First-principles data

Within DFT (r2SCAN), AgGe₂Pd₅ (space group Immm) is found to have a formation enthalpy of -0.33 eV per atom.

Al₃Au₄La₂Zn (space group P4̄m2) was studied in DFT (r2SCAN), where its formation enthalpy equals -0.77 eV per atom.

Within r2SCAN+U, CaO₄Ti₂ (space group Cmcm) is found to have a formation enthalpy of -3.28 eV per atom.

Within DFT (r2SCAN), NaCaAsO4 (space group Pnma) is found to have a formation enthalpy of -2.30 eV per atom.

Li₂P₂Sn (space group P3̄m1) was studied in DFT (r2SCAN), where its formation enthalpy equals -0.38 eV per atom.

AlPdY₂ (space group Amm2) was studied in DFT (LDA) (remark: doubtful: it includes the strain energy of another functional's geometry), where its formation enthalpy equals -0.61 eV per atom.

BaCe2CuSe5 (space group I4/mcm) was studied in r2SCAN+rVV10, where its formation enthalpy equals -1.85 eV per atom.

La5Bi4Te (space group Immm) was studied in r2SCAN+rVV10, where its formation enthalpy equals -1.43 eV per atom.

Within r2SCAN+rVV10, CdMgSe₂ (space group I4̄2d) is found to have a formation enthalpy of -1.09 eV per atom.

Si4CSn2Ge (space group P1) was studied in LAK (remark: doubtful: it includes the strain energy of another functional's geometry), where its formation enthalpy equals 0.49 eV per atom.

Within DFT-PBEsol, AlFLi₂O₂ (space group P3̄m1) is found to have a formation enthalpy of -2.88 eV per atom.

Within r2SCAN+rVV10, ZrTe4 (space group P4/mcc) is found to have a formation enthalpy of -0.66 eV per atom.